Simulation summary

HSE run on monoclinic ZrO₂, Sr replacing Zr adjacent to an interstitial F atom (Sr_Zr–Fᵢ) (remark: Sr_Zr–F_i can rearrange into a lower defect; shallow levels aren't counted) finished: min. stable charge state = -3 e
r²SCAN run on CoNiPd2 (P-1) finished: average QTAIM atomic volume of Co = 10.7 Å3, average QTAIM atomic volume of Ni = 11.0 Å3, average QTAIM atomic volume of Pd = 15.3 Å3
r2SCAN+rVV10 run on In₂CrTe₄ (#164), at 300 K finished: median mean free path (MFP) of heat-conducting phonons = 33 nm, median group velocity of heat-carrying phonons = 1.4 km/s, median phonon lifetime (heat-carrying modes) = 21 ps
r²SCAN run on Mg₂Pd₂In₃ (#12) finished: modulus of rigidity = 30.7 GPa, E = 81.3 GPa, Poisson's ratio ν = 0.32, mass per unit volume = 7.08 g/cm^3, bulk modulus under hydrostatic loading = 76.2 GPa, universal anisotropic index = 0.70
HSE run on Ruddlesden-Popper Ba₂ZrO₄ (#139) finished: calculated min. direct gap = 4.809 eV
HSE run on antiperovskite Mg₃BiN, N on the Bi site (N_Bi) finished: (2+/0) level relative to the valence band maximum = 0.24 eV, (2+/0) level's depth below the conduction band minimum = 1.02 eV
r²SCAN run on SrCm2F8 (C2/m) finished: calculated minimum direct band gap = 4.81 eV
r2SCAN with HSE06 band edges run on HgBeSe₂ (#33), Br replacing Se (Br_Se), site 4a at 0.05 0.6 0.67, in the growth that favours it most (remark: further charges may be stable) finished: E_form (E_F at midgap) = 0.42 eV